DFT results

| formula | symmetry | system | theory | remark | result | lab value |
|---|---|---|---|---|---|---|
| Ni4ZrHf2Si4 | C2/m, monoclinic | neutral V(Ni) defect, 33-atom cell | r2SCAN | - | mean outward shift of the defect site's first shell of neighbours -0.029 Å; largest shift of a host atom 0.071 Å | - |
| ordered BaMg1.5Zn0.5Sn2 | P-4m2, tetragonal | - | r2SCAN | - | reflectance (450 nm) 57 %; reflectance (550 nm) 52 %; reflectance (633 nm) 46 %; reflectance (650 nm) 46 % | - |
| Mg4OF6 | P42/nmc, tetragonal | - | r2SCAN | - | energy of formation -3.59 eV/atom | - |
| Ir2Ba3O9 | P63/mmc, hexagonal | - | r2SCAN | - | energy of formation -1.91 eV/atom | - |
| GdTlSiS4 | P21, monoclinic | - | r2SCAN+rVV10 | - | field gradient Vzz (Tl) 6.97 ×10²¹ V/m²; field gradient's asymmetry (Tl) 0.48; field gradient Vzz (Gd) -7.30 ×10²¹ V/m²; field gradient's asymmetry (Gd) 0.97; quadrupole coupling size (Gd) 224 MHz; highest NQR line (Gd) 129 MHz | - |
| Ni2LaBaAs2(11-20) surface | P-3m1, trigonal | 4.1 Å film | HSE06 | doubtful: it includes the strain energy of another functional's geometry | surface energy 0.98 J/m2 | - |
| AgAuIn2Te4 | I-4 | - | HSE06 | - | calculated smallest direct gap 0.477 eV | - |
| C13H16N2O5 | P-1, triclinic | - | r2SCAN+rVV10 | - | volume 8.7 Å³/atom | - |
| MoNbTa3S10 | R3m, rhombohedral | - | r2SCAN+rVV10 | - | field gradient Vzz (Nb) -7.95 ×10²¹ V/m²; field gradient's asymmetry (Nb) 0.08; quadrupole coupling size (Nb) 61.5 MHz; highest NQR line (Nb) 10.2 MHz; field gradient Vzz (Mo) -8.71 ×10²¹ V/m²; field gradient's asymmetry (Mo) 0.00 | - |
| Sn3Ir2MgCa2 | Cm, monoclinic | - | r2SCAN | - | reflectance (450 nm) 42 %; reflectance (550 nm) 44 %; reflectance (633 nm) 45 %; reflectance (650 nm) 46 % | - |
| PtRhYSi2 | I-4m2, tetragonal | - | r2SCAN | - | plasma frequency 3.97 eV; rms Fermi velocity 4.63 ×10⁵ m/s; resistivity times mean free path 16.3 ×10⁻¹⁶ Ω m²; lowest plasma frequency 3.35 eV; highest plasma frequency 4.99 eV; resistivity times mean free path along best axis 11.1 ×10⁻¹⁶ Ω m² | - |
| Sn2Au9Ba3 | Immm, orthorhombic | - | r2SCAN | - | nearest neighbours (Au–Au) 2.77 Å; nearest neighbours (Au–Sn) 2.84 Å; nearest neighbours (Ba–Au) 3.37 Å | - |
| NiCo3U4 | Pmm2, orthorhombic | - | r2SCAN | - | volume 17.0 Å³/atom | - |
| glassy Zr0.5Hf0.27La0.23O1.89 | - | - | r2SCAN+rVV10 | a learned potential made the glass | harmonic heat capacity (500 K) 0.417 J/(g K); harmonic heat capacity (600 K) 0.429 J/(g K) | - |
| SrSnO | P-1 | - | r2SCAN | - | density 5.17 g/cm³; energy above competing phases 83 meV/atom; cohesive energy 4.53 eV/atom; states at Fermi level 0.04 per eV per atom | - |
| ZnN6 | C2, monoclinic | at 6 GPa | HSE06+BSE | - | binding energy of the lowest direct exciton 1.224 eV; reflectance at 589 nm 12.14 %; refractive index at 589 nm 2.070 | - |
| SnZrHf2 | Cmcm, orthorhombic | - | r2SCAN | - | unscreened plasma energy of free electrons 2.68 eV; least unscreened plasma energy over polarisations 2.10 eV; lowest plasmon 15.93 eV; sunlight absorbed by an opaque piece 46 %; daylight through a 10 nm film 25 %; width of hyperbolic range 0.00 eV | - |
| BiTeO4 | C2, monoclinic | - | r2SCAN | - | mean on site force constant (Bi) 178 N/m; mean on site force constant (Te) 511 N/m; mean on site force constant (O) 190 N/m | - |
| AuSrBaAs(3 3 1) surface | F-43m, cubic | top layer half a layer of Au, then Sr, from the bulk band edges | r2SCAN+rVV10 | - | surface ionization energy 3.35 eV | - |
| Cs2UO4 (cesium uranate) | I4/mmm, tetragonal | +0.75% biaxial strain in the (001) plane | optB88-vdW | - | energy relative to the unstrained cell 0.955 meV/atom; mean in-plane stress, positive in tension 1.123 GPa | - |
| InZr3Sc3 | P63/m, hexagonal | - | r2SCAN | - | electrons per atom (filled shells, Sc 3d) 1.8; band centre from the Fermi level (filled shells, Sc 3d) -1.11 eV; electrons per atom (filled shells, Zr 4d) 3.1; band centre from the Fermi level (filled shells, Zr 4d) -1.33 eV; electrons per atom (filled shells, In 5s) 1.2; band centre from the Fermi level (filled shells, In 5s) -6.01 eV | - |
| CaMoO4 (calcium molybdate) | P4/nbm, tetragonal | - | HSE06+BSE | - | binding energy of the lowest direct exciton 1.591 eV; energy of the lowest bright exciton 3.640 eV; refractive index at 589 nm with excitons 2.072 | CaMoO4 (powellite, tetragonal, I41/a): refractive index = 1.974 (at 589 nm) |
| Fddd TiSi2(001) on R-3m KDyS2(0001) | - | - | r2SCAN+rVV10 | - | shortest distance across 3.55 Å; interface dipole 1.73 eV | - |
| GaV3C2 | P63/mmc, hexagonal | - | PET-OMAD-S (machine-learned potential) | - | lowest optical phonon at the zone centre (negative if imaginary) 80.59 cm⁻¹ | - |
| SrRuGa4 | Pmma | - | r2SCAN | - | states at the Fermi level 0.45 per eV per atom | - |
| HgLiNaBr4 | Imma, orthorhombic | - | r2SCAN+rVV10 | - | calculated band gap 2.18 eV | - |
| Cs2Ru(NO)(C2O4)Cl3 | P-1 | - | r2SCAN | - | bulk over shear modulus 2.25; longitudinal sound speed 2.63 km/s; transverse sound speed 1.39 km/s; mean sound speed 1.55 km/s; Debye temperature 167 K; minimum lattice thermal conductivity 0.39 W/(m K) | - |
| Zn6HfY2 | P6/mmm, hexagonal | - | r2SCAN | - | colour CIELAB (L*) 76; colour CIELAB (a*) 2; colour CIELAB (b*) 15; colour CIELAB (C*) 15 | - |
| Nd2MgIrO6 | P21/c | - | r2SCAN | - | mean Bader charge (Nd) 2.21 e; mean Bader charge (Mg) 1.76 e; mean Bader charge (Ir) 1.69 e; mean Bader charge (O) -1.31 e | - |
| InYTe2 | P2/m, monoclinic | - | r2SCAN+rVV10 | - | electron density of states mass 1.2 m_e; effective density of conduction states at 300 K 3.2e+19 per cm³; distance to the next conduction band 0.00 eV; hole mass 0.39 m_e; hole density of states mass 0.53 m_e; effective density of valence states at 300 K 9.6e+18 per cm³ | - |
| La4P3 | R-3m, rhombohedral | - | r2SCAN+rVV10 | - | permittivity at 633 nm (ε1) 6.8; permittivity at 633 nm (ε2) 5.0 | - |
| Ru2SmSi2 | I4/mmm, tetragonal | - | r2SCAN | - | interband ε2 (0.5 eV) 39; interband ε2 (0.75 eV) 30; interband ε2 (1 eV) 16; interband ε2 (1.25 eV) 14; interband ε2 (1.5 eV) 9.7; interband ε2 (2 eV) 16 | - |